First-principles data

Formula	Symmetry	Functional	Remark	Result
La2 N2 Se2 Zr1	I4/mmm	DFT (PBEsol)	-	cell volume V (14 atoms) 275.4 Å³
As1 P2 Sb3 Sc6	C2/m	HSEsol+SOC	-	volume of the conventional unit cell 514.9 Å³; number of formula units Z 2; volume per atom 21.45 Å³
Co3Ir3Al5Ge	Cmm2	DFT (r2SCAN)	-	unit cell volume (Z = 2) 301.1 Å³
Bi2 Sb1 Te3	P-3m1	vdW-DF3-opt1	-	unit cell volume 399.5 Å³; number of formula units Z 2
cubic chromium nitride	-	hybrid DFT (HSE06)	-	unit-cell volume (Z = 4) 71.04 Å³
O4 Pb5 S1	P21/m	r²SCAN+rVV10	-	volume of the conventional unit cell (Z = 2) 425.8 Å³; volume per atom 21.29 Å³
Cd3 Se4 Zn1	Amm2	PET-OMAD-S+D3(BJ) (machine-learned potential)	-	cell volume 412.5 Å³; number of formula units Z 2
Ge1 Si3	Cmcm	DFT (PBEsol)	-	volume of the conventional unit cell 330.3 Å³; number of formula units Z 4
Ir1 Y3 Zn2	P4/mmm	BEEF-vdW	-	unit-cell volume 132.9 Å³; number of atoms in the cell 6
Cr2 O8 Sr3	R-3m	DFT (LDA)	-	unit cell volume (hexagonal axes) 506.6 Å³; number of atoms in the cell 39
rocksalt lithium chloride	-	DFT (r2SCAN)	-	cell volume (8 atoms) 130.6 Å³; volume per atom 16.33 Å³
iron trigallide (FeGa3)	P42/mnm	BEEF-vdW	-	unit cell volume (Z = 4) 261.0 Å³
La1 O2 Te1 Y1	I4mm	hybrid DFT (HSE06)	-	unit cell volume (10 atoms) 206.6 Å³
1T-tin disulfide	-	rev-vdW-DF2	-	unit cell volume 69.01 Å³; number of atoms in the cell 3
Au1 La1 O3	Pbcm	DFT (r2SCAN)	-	volume of the conventional unit cell (Z = 4) 302.6 Å³
ScF3	P-62c	DFT (r2SCAN)	-	unit cell volume 282.1 Å³; number of formula units Z 4
rock-salt GaAs	Fm-3m	DFT (PBE)	-	volume of the conventional unit cell (8 atoms) 158.3 Å³
B8 Re1 W1	P-6m2	DFT (r2SCAN)	-	unit cell volume 81.20 Å³; number of formula units Z 1; volume per atom 8.120 Å³
Cu6 Ir1	P-1	DFT (r2SCAN)	-	volume of the unit cell 83.79 Å³; number of formula units Z 1
N3 Ta2 Ti1	I4/mmm	PET-OMAD-S (machine-learned potential)	-	unit-cell volume (12 atoms) 122.1 Å³; volume per atom 10.18 Å³
niobium monosulfide (NbS)	P-6m2	MS-PBEl	-	conventional cell volume 30.98 Å³; number of atoms in the cell 2
LiScS2	Cmmm	DFT (r2SCAN)	-	cell volume (Z = 6) 424.8 Å³; volume per atom 17.70 Å³
Au1 Cr1 O2	R-3m	rSCAN	not the ground state	unit cell volume (hexagonal axes) 144.3 Å³; number of atoms in the cell 12; volume per atom 12.02 Å³
ScZrZn2	Fm-3m	hybrid DFT (HSE06)	-	cell volume (Z = 4) 297.9 Å³
Al1 As3 Cd1 Ge1	C2	r²SCAN+rVV10	-	unit cell volume 3479 Å³; number of formula units Z 24; volume per atom 24.16 Å³
thortveitite (Sc2Si2O7)	C2/m	DFT (r2SCAN)	-	cell volume V (Z = 2) 254.5 Å³
HfPtSe3Te	P3m1	HSE06+D3(BJ)	-	cell volume V 138.5 Å³; number of formula units Z 1; volume per atom 23.09 Å³
Fe2 Sc6 Tl1	Immm	DFT (r2SCAN)	-	cell volume V 757.1 Å³; number of atoms in the cell 36
As2 Ge1 S2 Te2	I-4m2	SevenNet-0 (machine-learned potential)	-	volume of the conventional unit cell (14 atoms) 345.3 Å³
C3 Cd2 Hg1 N6	C2/m	DFT (PBEsol)	-	cell volume (24 atoms) 321.3 Å³
Cd3 I3 Sb1	Pm-3m	hybrid DFT (HSE06)	-	volume of the unit cell 227.7 Å³; number of formula units Z 1
Cs2CrO4	P-3m1	DFT (PBE)	-	cell volume V (14 atoms) 331.8 Å³; volume per atom 23.70 Å³